Q: What does SG4 give for Y$_{2}$ZnGa (Immm, no. 71)?
A: The conventional cell volume is 175.3 Å³, the number of formula units Z is 2 and the volume per atom is 21.92 Å³.